First-principles data

[r2SCAN meta-GGA] hexagonal InS (#186): unit-cell volume (Z = 2) = 110.5 Å³, volume per atom = 27.62 Å³
[DFT-LDA] antiperovskite Ti3InC (Pm-3m): unit-cell volume (5 atoms) = 72.11 Å³
[MS-PBEl] hexagonal SrAg3Al2 (#191): unit-cell volume = 124.6 Å³, number of formula units Z = 1
[GGA-PBEsol] ZnTe (R3m): unit-cell volume (hexagonal axes, 24 atoms) = 669.7 Å³
[GGA-PBE] orthorhombic Nb2SnSb3 (#42): unit-cell volume = 536.9 Å³, number of atoms in the cell = 24
[DFT-LDA] trigonal CsRb2Cl3 (#164): unit-cell volume (6 atoms) = 205.5 Å³
[BEEF-vdW] TiAuB (Cmcm): unit-cell volume (12 atoms) = 155.4 Å³
[GGA-PBEsol] cubic MgCdGa4O8 (#216): unit-cell volume = 616.6 Å³, number of formula units Z = 4
[Stillinger-Weber (force field)] tetragonal CdHgZn2Te4 (#82): unit-cell volume = 495.9 Å³, number of formula units Z = 2
[r2SCAN+rVV10] monoclinic Bi7Ge8TaTe20 (#8): unit-cell volume (72 atoms) = 2221 Å³, volume per atom = 30.85 Å³
[PET-OMat-S (machine-learned potential)] tetragonal NiZnAs (#129): unit-cell volume (6 atoms) = 88.59 Å³
[SevenNet-0 (machine-learned potential)] Mo2ZnC (R-3m): unit-cell volume (hexagonal axes, 12 atoms) = 161.8 Å³, volume per atom = 13.49 Å³
[PET-OMat-S (machine-learned potential)] cubic MgO2 (#205): unit-cell volume (Z = 4) = 117.7 Å³
[DFT-LDA] cubic K3Sb: unit-cell volume (16 atoms) = 549.3 Å³
[PBEsol, at 300 K with vibrations, on the crystal relaxed again in that] zinc-blende BP (F-43m): unit-cell volume (8 atoms) = 93.28 Å³
[PET-OMAD-S (machine-learned potential)] hexagonal Ta4ZnSnC2 (#187): unit-cell volume (Z = 1) = 117.1 Å³